We ran PET-OMat-S (machine-learned potential) on Ti3MoNi2 in P4/mmm and found that its volume of the unit cell is 86.22 Å³, its number of atoms in the cell is 6 and its volume per atom is 14.37 Å³.
We ran PBEsol on Ca2La2InSnGe4 in P2/m and found that its conventional cell volume (Z = 1) is 245.5 Å³.
We ran r²SCAN on HfAuCuZn in F-43m and found that its unit cell volume is 255.2 Å³, its number of formula units Z is 4 and its volume per atom is 15.95 Å³.
We ran LAK on HgMg3Te3Se in R3m and found that its cell volume (hexagonal axes) is 802.9 Å³ and its number of formula units Z is 3.
We ran r²SCAN on ZrPtGe in Pnma and found that its unit cell volume is 205.6 Å³ and its number of atoms in the cell is 12.
We ran PBE on MgZn3O4 in I-42m and found that its conventional cell volume (16 atoms) is 197.3 Å³ and its volume per atom is 12.33 Å³.
When Ta3Mn2SiC in Fd-3m is calculated with r²SCAN, the cell volume V is 1492 Å³ and the number of atoms in the cell is 112.
When CuAl2 in P-3m1 is calculated with PBE, the conventional cell volume (3 atoms) is 44.17 Å³.
We ran PET-OMat-S (machine-learned potential) on BaSrRh2O6 in P3m1 and found that its unit-cell volume (10 atoms) is 146.2 Å³.
When ZnSnO3 in Amm2 is calculated with B3LYP, the unit cell volume is 171.8 Å³ and the number of atoms in the cell is 10.
When Sr2AgAuBi2 in P-4m2 is calculated with PET-OMat-S (machine-learned potential), the volume of the unit cell is 186.9 Å³ and the number of atoms in the cell is 6.
We ran r²SCAN on Zn8S5Se3 in P3m1 and found that its unit cell volume is 331.7 Å³ and its number of formula units Z is 1.